Formula; Space group; System; Theory; Remark; Result; measured
orthorhombic GaPd3Ba2; No. 25; on the lattice of Ba2Au3Ga; hybrid DFT (HSE06); -; lowest optical phonon frequency at Γ (imaginary shown as negative) 40.98 cm-1; -
In2Ga4Sb5P; Cm; -; DFT (r2SCAN); -; "mean nearest-neighbour (NN) distance of phosphorus for a coordination number of 4 2.499 Å; mean nearest-neighbour (NN) distance of antimony for a coordination number of 4 2.707 Å"; -
cubic ordered Mg0.25Cd0.75S; No. 215; (110) face, Cd2S2-terminated, with MgCdS2 beneath and, on the other side, MgCdS2-terminated, with Cd2S2 beneath; r²SCAN+rVV10; -; "average surface energy 0.63 J m-2; position of filled surface states above the valence band edge 0.15 eV; mean tensile surface stress averaged over in-plane directions 0.1 N/m"; -
amorphous Si2N2O; -; Si on O's site, mean over sites; hybrid DFT (HSE06); "this method missed its lab check in oxides; a learned potential made the glass"; "E_vert(+2→+1) referenced to the valence band maximum 3.12 eV; +2 → +1 charge transition level below the conduction band bottom, atoms fixed in the relaxed structure of charge state +2 1.56 eV; E_vert(+1→+2) referenced to the valence band maximum 0.17 eV; +1 → +2 charge transition level below the conduction band bottom, atoms fixed in the relaxed structure of charge state +1 4.49 eV; E_vert(+1→0) referenced to the valence band maximum 3.35 eV; +1 → 0 charge transition level below the conduction band bottom, atoms fixed in the relaxed structure of charge state +1 1.30 eV"; -
NiIrP6; Pmmn; interstitial He; DFT (r2SCAN); -; "E_bind (single He interstitial) -0.13 eV; change in cell volume induced by one extra helium atom 0.8 Å³; change in total cell magnetisation on addition of one helium atom 0.01 μB"; -
tetragonal strontium peroxide; No. 139; p-type transport; HSE06 with spin–orbit coupling; -; "Seebeck coefficient (1e+18 cm⁻³ doping, 600 K) 804 uV/K; Seebeck coefficient (1e+19 cm⁻³ doping, 600 K) 606 uV/K; Seebeck coefficient (1e+20 cm⁻³ doping, 600 K) 409 uV/K; Seebeck coefficient (1e+21 cm⁻³ doping, 600 K) 221 uV/K"; -
wolframite-type magnesium molybdate; -; Mg_i; r²SCAN with HSE06 band edges; further charges may be stable; luminescence band width at room temperature for capture of a hole by the defect with charge +1 0.64 eV; -
rhombohedral perovskite CuLaO3; -; Na_Cu, 1 in 8; r²SCAN+SOC; -; electronic DOS in a window of about ±0.4 eV centered on the Fermi energy 0.198 states/eV per atom; -
tetragonal Cu3Nb4; No. 139; -; DFT-PBEsol; -; electronic DOS in a window of about ±0.2 eV centered on the Fermi energy 0.909 states/eV per atom; -
A15 Nb3Al; Pm-3n; at 3 GPa; DFT (r2SCAN); -; "lattice parameter a 5.154 Å; calculated density 7.416 g/cc; mean nearest-neighbour distance 2.653 Å; shortest center-to-vertex distance in the Nb coordination polyhedron 2.577 Å; longest Nb–X distance (X = first-shell neighbor) 3.156 Å; volumetric strain -1.746 %"; "Nb3Al (Cr3Si type, Pm-3n) at ambient pressure: a = 5.184 Å; Nb3Al (Pm-3n) at ambient pressure: density = 7.29 g/cm³"
orthorhombic InCu2Se2S; No. 36; -; DFT (r2SCAN); -; K0 69 GPa; -
Ta2O5 glass; -; Bi_Ta, mean over sites; DFT (r2SCAN); "the same calculation in HSE06 failed its lab check; a learned potential made the glass"; (2-/+) thermodynamic transition level above the valence band edge 0.93 eV; -
trigonal zinc sulphide; No. 156; Zn_i; hybrid DFT (HSE06); further charges may be stable; "(+/2+) thermodynamic transition level above the valence band edge 2.32 eV; (+/2+) thermodynamic transition level below the conduction band edge 1.07 eV; (0/+) thermodynamic transition level above the valence band edge 2.45 eV; (0/+) thermodynamic transition level below the conduction band edge 0.94 eV"; -
rhombohedral Ta20N19; No. 166; (01-12) face; DFT (r2SCAN); -; specific surface energy 3.04 J m-2; -
hexagonal Mg19Ca5Si12; No. 189; -; DFT (r2SCAN); -; "Si 3p PDOS per atom integrated over occupied states 4.5; occupied Si 3p band centre relative to EF -2.22 eV"; -
Ti29.3Si4O66.7 glass; -; -; r²SCAN+rVV10; a learned potential made the glass; "electronic dielectric constant 5.08; εs 24.6"; -